DFT results

We ran HSE06 on Zn3CdAs8 [P-3m1] and found that its unit cell volume is 240.8 Å³ and its number of atoms in the cell is 12.

When LuHfTaO₆ [Pmn2₁] is calculated with HSE06, the unit cell volume is 207.5 Å³ and the number of formula units Z is 2.

When ZrSeS [Cm] is calculated with SCAN+rVV10, the unit cell volume (Z = 8) is 594.0 Å³.

We ran HISS on Sc₂Co₉Ga [P4/mmm] and found that its unit cell volume (12 atoms) is 164.2 Å³.

We ran r²SCAN on KRbAl₂S₄ [Pm] and found that its unit cell volume is 244.8 Å³ and its number of atoms in the cell is 8.

When cubic ZrC is calculated with BEEF-vdW, the unit cell volume is 104.6 Å³ and the number of atoms in the cell is 8.

We ran r²SCAN+U on RbGaUBr₆ [P-31c] and found that its unit cell volume (Z = 2) is 738.2 Å³.

We ran r²SCAN on BaTa₇O₉ [P4/mmm] and found that its unit cell volume (Z = 1) is 217.9 Å³.